Calculated properties

Compound & Space group & Functional & Result \\
\hline
Mg8Zn & I4/mmm & r²SCAN & resistivity times mean free path along worst axis 9.62 ×10⁻¹⁶ Ω m² \\
orthorhombic Pd$_{5}$La$_{3}$ & Cmcm & r²SCAN & formation energy -0.84 eV per atom \\
Sc2MgGa2 & P4/mbm & r²SCAN & vibrational free energy (50 K) 32 meV/atom; vibrational free energy (100 K) 29 meV/atom; vibrational free energy (200 K) 12 meV/atom; vibrational free energy (298 K) -16 meV/atom; vibrational free energy (600 K) -145 meV/atom; vibrational free energy (1000 K) -375 meV/atom \\
Ag2CuAsO4 & P1 & r²SCAN & energy above hull 71 meV/atom; cohesive energy 3.75 eV/atom; density 6.44 g/cm³ \\